When SrMgGe (P4/nmm, no. 129) is calculated with r2SCAN, the volume of the unit cell is 157.0 Å³ and the number of atoms in the cell is 6.
When Ca7ZnTi8Te8O48 (P312, no. 149) is calculated with r2SCANh, the volume of the unit cell is 900.7 Å³ and the number of formula units Z is 1.